Simulation summary

MACE-MPA-0 (machine-learned potential) predicts that cubic Mn-Fe-Au-Zn compound Mn3FeAu8Zn4 (No. 221) has a unit cell volume (16 atoms) of 259.9 Å³ and a volume per atom of 16.25 Å³. GGA-PBEsol predicts that BeCdSn2SbAs3 (Cm) has a unit cell volume of 417.0 Å³ and a number of formula units Z of 2. PET-MAD-S 1.6 (machine-learned potential) gives α-PbF2 (No. 62) a unit cell volume of 193.0 Å³ and a number of formula units Z of 4. r²SCAN gives KGeH3 (Pnma) a unit cell volume (Z = 4) of 334.6 Å³ and a volume per atom of 16.73 Å³. r²SCAN predicts that hexagonal palladium boride Pd7B3 (No. 186) has a unit cell volume of 246.6 Å³, a number of formula units Z of 2 and a volume per atom of 12.33 Å³. HSEsol predicts that trigonal Ca2AcPI4 (No. 156) has a unit cell volume of 307.0 Å³ and a number of atoms in the cell of 8. GGA-PBEsol predicts that cubic BaF2 (No. 225) has a unit cell volume (Z = 4) of 231.1 Å³. revPBE predicts that GaAlN2 (P3m1) has a unit cell volume (4 atoms) of 46.43 Å³.